First-principles data

1. GdTc2P2 [I4/mmm, no. 139]: DFT-r2SCAN cell volume 164.0 Å³, number of formula units Z 2, volume per atom 16.40 Å³
2. PtHg4 [Im-3m, no. 229]: DFT-r2SCAN cell volume 248.0 Å³, number of atoms in the cell 10, volume per atom 24.80 Å³
3. ordered Sn0.25Ge0.75Te [C2/m, no. 12]: DFT-PBEsol cell volume (16 atoms) 430.4 Å³
4. Ba2OsH6 [Fm-3m, no. 225]: WC cell volume 508.5 Å³, number of formula units Z 4
5. Pt4SiH2 [I4/mmm, no. 139]: DFT-r2SCAN cell volume 172.2 Å³, number of formula units Z 2, volume per atom 12.30 Å³
6. ordered Ta0.5Nb0.5B [Pmn21, no. 31]: DFT-r2SCAN cell volume (8 atoms) 90.72 Å³
7. Cs2GaCl5 [I4mm, no. 107]: DFT-r2SCAN cell volume 555.7 Å³, number of atoms in the cell 16
8. Sn4SeSO6 [R3m]: MACE-MPA-0 (machine-learned potential) cell volume (hexagonal axes) 626.4 Å³, number of atoms in the cell 36
9. ScV2O6 [Cm]: r²SCAN+U cell volume 388.4 Å³, number of atoms in the cell 36
10. SnGeTe2 [Imma, no. 74]: DFT-PBEsol cell volume 910.5 Å³, number of formula units Z 8
11. ZrSnSiGeO8 [I-4m2, no. 119]: DFT-r2SCAN cell volume 270.5 Å³, number of formula units Z 2
12. Hf2Al3 [Fdd2, no. 43]: DFT-r2SCAN cell volume 718.0 Å³, number of atoms in the cell 40
13. Ti4TaFe5 [P4/mmm, no. 123]: EAM (force field) cell volume 140.2 Å³, number of atoms in the cell 10
14. Ca16LaZr15O48 [P-1, no. 2]: r²SCAN0 cell volume (Z = 1) 1034 Å³
15. Ti2Be4B2C3 [R-3m]: r²SCAN+rVV10 cell volume (hexagonal axes, Z = 3) 259.4 Å³, volume per atom 7.860 Å³
16. CoNi2B2 [Pnnm, no. 58]: DFT-r2SCAN cell volume (20 atoms) 166.0 Å³
17. ordered BeGe0.5Si0.5As0.5P1.5 [P1, no. 1]: DFT-HSE06 cell volume 139.8 Å³, number of atoms in the cell 8
18. BeZnS2 [I-42d, no. 122]: DFT-PBEsol cell volume (16 atoms) 263.3 Å³
19. CdCuSi [F-43m, no. 216]: SevenNet-l3i5 (machine-learned potential) cell volume 218.8 Å³, number of formula units Z 4
20. La2MgPt4Zn3 [P-4m2, no. 115]: DFT-r2SCAN cell volume 195.5 Å³, number of formula units Z 1, volume per atom 19.55 Å³
21. YInAlN3 [Imm2, no. 44]: DFT-r2SCAN cell volume 143.7 Å³, number of formula units Z 2
22. ordered Ga0.5Al0.5Te0.125Se0.875 [P3m1, no. 156]: PET-MAD-S 1.6+D3(BJ) (machine-learned potential) cell volume (16 atoms) 404.1 Å³, volume per atom 25.25 Å³
23. MgTaN2 [R-3m, no. 166]: DFT-r2SCAN cell volume (hexagonal axes, Z = 3) 124.4 Å³, volume per atom 10.37 Å³
24. Ni2C [R-3m, no. 166]: DFT-r2SCAN cell volume (hexagonal axes) 487.6 Å³, number of formula units Z 18, volume per atom 9.030 Å³